| Formula | Symmetry | Functional | Result |
|---|---|---|---|
| BaP₃ | C2/m | r²SCAN | hole effective mass along the b axis 0.41 m0; mh* at 18° from [101] 2.2 m0; m*h (∥ [10−1]) 8.5 m0 |
| SrAu₂Br₈ | I422 | r²SCAN+rVV10 | valence-band hole effective mass within the ab plane 3.6 m0; hole effective mass along the c axis 1.7 m0 |